First-principles data

Calculations on Sr₃In₃Ge₂NbO₁₄ (space group P321, #150) with DFT (PBEsol) yield a volume of the unit cell (23 atoms) of 336.5 Å³.
With DFT (r2SCAN), we obtain for PdMg₁₁La (space group C2/m, #12) a volume of the unit cell (26 atoms) of 591.8 Å³.
With PET-OMat-S (machine-learned potential), we obtain for β-Si3N4 (space group P63/m) a volume of the unit cell (14 atoms) of 148.6 Å³.
With DFT (r2SCAN), we obtain for CrTi₂Zr₂N₅ (space group I4/mmm, #139) a volume of the unit cell of 212.8 Å³ and a number of atoms in the cell of 20.
Calculations on HfP₂S₆ (space group P4₂/m, #84) with DFT (r2SCAN) yield a volume of the unit cell (Z = 2) of 437.9 Å³ and a volume per atom of 24.33 Å³.
With DFT (r2SCAN), we obtain for NiLaGe (space group P4/nmm, #129) a volume of the unit cell (6 atoms) of 125.6 Å³.
Calculations on Li₂SiSe₃ (space group Imm2, #44) with hybrid DFT (HSE06) yield a volume of the unit cell (Z = 2) of 272.1 Å³.
Calculations on HfMoO5 (space group Cm) with PET-MAD-S 1.6 (machine-learned potential) yield a volume of the unit cell (14 atoms) of 200.1 Å³.